Calculated properties

Compound; Symmetry; Theory; Result
orthorhombic Ca2LaVN4; #31; r²SCAN; "modulus of the lanthanum nuclear quadrupole coupling e²Qq/h 14.2 MHz; La NQR frequency ν_NQR (highest line) 2.86 MHz; electric field gradient V_zz at V 3.47 ×10²¹ V/m²; η of the EFG at V 0.28; modulus of the vanadium nuclear quadrupole coupling e²Qq/h 4.36 MHz; V NQR frequency ν_NQR (highest line) 0.927 MHz"
LiH2AsO4; Pna21; r²SCAN; "modulus of the arsenic nuclear quadrupole coupling e²Qq/h 67.2 MHz; As NQR frequency ν_NQR (highest line) 35.8 MHz"
monoclinic Mg2NbPd8; #12; r²SCAN; "modulus of the niobium nuclear quadrupole coupling e²Qq/h 9.66 MHz; Nb NQR frequency ν_NQR (highest line) 1.58 MHz"
hexagonal HfNiSb; #187; r²SCAN; "modulus of the nickel nuclear quadrupole coupling e²Qq/h 12.9 MHz; Ni NQR frequency ν_NQR (highest line) 6.43 MHz; electric field gradient V_zz at Sb 0.27 ×10²¹ V/m²; η of the EFG at Sb 0.00; modulus of the antimony nuclear quadrupole coupling e²Qq/h 3.56 MHz; Sb NQR frequency ν_NQR (highest line) 1.07 MHz"
γ-LiIO3; -; r²SCAN; "modulus of the iodine nuclear quadrupole coupling e²Qq/h 886 MHz; I NQR frequency ν_NQR (highest line) 266 MHz"
orthorhombic RbCu2TaTe4; #40; r2SCAN+rVV10; "modulus of the tantalum nuclear quadrupole coupling e²Qq/h 265 MHz; Ta NQR frequency ν_NQR (highest line) 56.6 MHz"
tetragonal Ca5Cu2N4; #130; r²SCAN; "modulus of the nitrogen nuclear quadrupole coupling e²Qq/h 1.33 MHz; N NQR frequency ν_NQR (highest line) 1.15 MHz"
SrCeCuTe3; Cmcm; r2SCAN+rVV10; "modulus of the copper nuclear quadrupole coupling e²Qq/h 4.95 MHz; Cu NQR frequency ν_NQR (highest line) 2.52 MHz"
orthorhombic VNiRuPt; #47; r²SCAN; "modulus of the nickel nuclear quadrupole coupling e²Qq/h 7.49 MHz; Ni NQR frequency ν_NQR (highest line) 4.00 MHz; electric field gradient V_zz at Ru -5.86 ×10²¹ V/m²; η of the EFG at Ru 0.80; modulus of the ruthenium nuclear quadrupole coupling e²Qq/h 65.2 MHz; Ru NQR frequency ν_NQR (highest line) 17.8 MHz"
monoclinic LiCuMn2O6; #8; r2SCAN+U; "modulus of the copper nuclear quadrupole coupling e²Qq/h 79.0 MHz; Cu NQR frequency ν_NQR (highest line) 40.0 MHz"
ZrMoO4; C2/m; r2SCAN+U; "modulus of the molybdenum nuclear quadrupole coupling e²Qq/h 4.96 MHz; Mo NQR frequency ν_NQR (highest line) 1.46 MHz"
tetragonal Ca4H6O; #137; r²SCAN; "modulus of the oxygen nuclear quadrupole coupling e²Qq/h 0.802 MHz; O NQR frequency ν_NQR (highest line) 0.241 MHz"
monoclinic Nb2NiSe4S2; #12; r2SCAN+rVV10; "modulus of the niobium nuclear quadrupole coupling e²Qq/h 33.1 MHz; Nb NQR frequency ν_NQR (highest line) 5.37 MHz; electric field gradient V_zz at S -0.96 ×10²¹ V/m²; η of the EFG at S 0.85; modulus of the sulfur nuclear quadrupole coupling e²Qq/h 1.61 MHz; S NQR frequency ν_NQR (highest line) 0.898 MHz"
BaCuP; I41md; r²SCAN; "modulus of the copper nuclear quadrupole coupling e²Qq/h 65.7 MHz; Cu NQR frequency ν_NQR (highest line) 32.9 MHz; electric field gradient V_zz at P -5.81 ×10²¹ V/m²; η of the EFG at P 0.23"
trigonal Fr3MoCl6; #163; r2SCAN+U+rVV10; "modulus of the chlorine nuclear quadrupole coupling e²Qq/h 20.8 MHz; Cl NQR frequency ν_NQR (highest line) 10.4 MHz"
rhombohedral RbH3Cl4; #167; r²SCAN; "modulus of the hydrogen nuclear quadrupole coupling e²Qq/h 0.110 MHz; H NQR frequency ν_NQR (highest line) 0.083 MHz"
triclinic Ag2PbZrCl8; #2; r2SCAN+rVV10; "modulus of the zirconium nuclear quadrupole coupling e²Qq/h 22.9 MHz; Zr NQR frequency ν_NQR (highest line) 6.44 MHz"
orthorhombic YAgZn2; #63; r²SCAN; "modulus of the zinc nuclear quadrupole coupling e²Qq/h 7.05 MHz; Zn NQR frequency ν_NQR (highest line) 1.92 MHz"
TiCrGaC; P-3m1; r²SCAN; "modulus of the chromium nuclear quadrupole coupling e²Qq/h 4.72 MHz; Cr NQR frequency ν_NQR (highest line) 2.36 MHz; electric field gradient V_zz at Ga -15.0 ×10²¹ V/m²; η of the EFG at Ga 0.00; modulus of the gallium nuclear quadrupole coupling e²Qq/h 62.1 MHz; Ga NQR frequency ν_NQR (highest line) 31.0 MHz"
C6H14Cl2CuN6O4; P21/c; r2SCAN+rVV10; "modulus of the chlorine nuclear quadrupole coupling e²Qq/h 21.5 MHz; Cl NQR frequency ν_NQR (highest line) 10.9 MHz"
Ta2AlC MAX phase; P63/mmc; r²SCAN; "modulus of the aluminum nuclear quadrupole coupling e²Qq/h 13.9 MHz; Al NQR frequency ν_NQR (highest line) 4.16 MHz; electric field gradient V_zz at C 0.20 ×10²¹ V/m²; η of the EFG at C 0.00"
orthorhombic ScAlGe; #63; r²SCAN; "modulus of the aluminum nuclear quadrupole coupling e²Qq/h 6.75 MHz; Al NQR frequency ν_NQR (highest line) 1.99 MHz; electric field gradient V_zz at Ge 4.16 ×10²¹ V/m²; η of the EFG at Ge 0.33; modulus of the germanium nuclear quadrupole coupling e²Qq/h 19.7 MHz; Ge NQR frequency ν_NQR (highest line) 3.26 MHz"
triclinic SrIn2CrF8; #2; r2SCAN+U; "modulus of the indium nuclear quadrupole coupling e²Qq/h 249 MHz; In NQR frequency ν_NQR (highest line) 41.0 MHz; electric field gradient V_zz at Cr -1.15 ×10²¹ V/m²; η of the EFG at Cr 0.67; modulus of the chromium nuclear quadrupole coupling e²Qq/h 4.18 MHz; Cr NQR frequency ν_NQR (highest line) 2.24 MHz"
rhombohedral SrNi2In; #160; r²SCAN; "modulus of the indium nuclear quadrupole coupling e²Qq/h 125 MHz; In NQR frequency ν_NQR (highest line) 20.9 MHz"